Computed values

Calculations on CuHf2As3 [P-4m2] with HSE yield an atomic volume of 18.1 Å3/atom.